Calculated properties

With SevenNet-l3i5 (machine-learned potential), we obtain for Ni₃Ge [Fm-3m] a V/N of 11.5 Å3/atom.

Calculations on BiGaPt₂Hf₂ [Fdd2] with r2SCAN yield a V/N of 21.0 Å3/atom.